Computed values

Ca2ZnCdSi2 (C2/m) by DFT-r2SCAN => mean distance from Zn to its 3 nearest neighbours 2.441 Å, mean distance from Cd to its 3 nearest neighbours 2.571 Å